When ZrInAl2 [P4/mmm, No. 123] is calculated with DFT (LDA), the heat of formation is -0.38 eV atom⁻¹. When I-42m Zr3GeO8 (001) with a Fm-3m potassium hexachloroplatinate (100) overlayer is calculated with r2SCAN+rVV10 with HSE06 band edges, the VBO (K2PtCl6 relative to Zr3GeO8) is 0.972 eV and the CBO (K2PtCl6 relative to Zr3GeO8) is -1.82 eV. We ran DFT (r2SCAN) on Pt3Ag [P4/mmm] and found that its interband part of Im ε(ω) at a photon energy of 0.5 eV is 119, its interband part of Im ε(ω) at a photon energy of 0.75 eV is 73, its interband part of Im ε(ω) at a photon energy of 1 eV is 52, its interband part of Im ε(ω) at a photon energy of 1.25 eV is 37, its interband part of Im ε(ω) at a photon energy of 1.5 eV is 32 and its interband part of Im ε(ω) at a photon energy of 2 eV is 20. We ran DFT (r2SCAN) on TiNb3Mn8 [Cm, No. 8] and found that its total magnetic moment per atom is 0.42 Bohr magnetons per atom.